DFT results

Task: estimate the r²SCAN result for Sc2MgHf [P4/mmm, #123].
Answer: density of states at the Fermi energy 0.88 per eV per atom

Q: What does r²SCAN give for Fe4Ni3 [P6/mmm]?
A: The density of states at the Fermi energy is 0.48 per eV per atom.

Task: estimate the r²SCAN result for Y3MnAu5 [R-3].
Answer: density of states at the Fermi energy 0.54 per eV per atom

Q: What does r²SCAN give for Ba2Cu6GaAl [R-3m, #166]?
A: The density of states at the Fermi energy is 0.46 per eV per atom.

Task: estimate the r²SCAN result for MnPt3 [P6_3/mmc, #194].
Answer: density of states at the Fermi energy 0.83 per eV per atom

Q: What does r²SCAN give for Ba3Pt2In3 [Cmcm]?
A: The density of states at the Fermi energy is 0.66 per eV per atom.

Task: estimate the r²SCAN result for Sc5SbS4 [Immm, #71].
Answer: density of states at the Fermi energy 0.50 per eV per atom

Q: What does r²SCAN give for Sc2Pd8Si [Immm, #71]?
A: The density of states at the Fermi energy is 0.27 per eV per atom.

Q: What does r²SCAN give for Tb5Ni2In4 [Pbam]?
A: The density of states at the Fermi energy is 0.65 per eV per atom.

Task: estimate the r²SCAN result for LaYNi2 [Pmc2_1, #26].
Answer: density of states at the Fermi energy 0.66 per eV per atom

Task: estimate the r²SCAN result for antiperovskite Co3GaN.
Answer: density of states at the Fermi energy 0.34 per eV per atom

Q: What does r²SCAN give for KAuIn3 [I4mm, #107]?
A: The density of states at the Fermi energy is 0.44 per eV per atom.

Task: estimate the r²SCAN result for Ba3Cu2 [P-3m1].
Answer: density of states at the Fermi energy 0.69 per eV per atom

Task: estimate the r²SCAN result for CaSc3Fe [Pm-3m, #221].
Answer: density of states at the Fermi energy 0.74 per eV per atom

Q: What does r²SCAN give for Hf2TaIn [P4/mmm, #123]?
A: The density of states at the Fermi energy is 0.79 per eV per atom.

Q: What does r²SCAN give for Mg2Pt9Bi [P4/mmm, #123]?
A: The density of states at the Fermi energy is 0.62 per eV per atom.

Q: What does r²SCAN give for Nb6RhPt5 [Immm]?
A: The density of states at the Fermi energy is 0.56 per eV per atom.

Task: estimate the r²SCAN result for Sr3IrIn3Ge2 [P-62m, #189].
Answer: density of states at the Fermi energy 0.70 per eV per atom

Q: What does r²SCAN give for La2Zn17 [R-3m, #166]?
A: The density of states at the Fermi energy is 0.21 per eV per atom.

Q: What does r²SCAN give for Zr3SbN [Cmcm, #63]?
A: The density of states at the Fermi energy is 0.40 per eV per atom.

Task: estimate the r²SCAN result for Pd3PtZn6 [P2_1/m, #11].
Answer: density of states at the Fermi energy 0.29 per eV per atom

Q: What does r²SCAN give for CuAgZn2 [I-4m2]?
A: The density of states at the Fermi energy is 0.22 per eV per atom.

Q: What does r²SCAN give for PuPt2In7 [I4/mmm]?
A: The density of states at the Fermi energy is 0.65 per eV per atom.

Q: What does r²SCAN give for Cu3PO4 [I-42m]?
A: The density of states at the Fermi energy is 0.096 per eV per atom.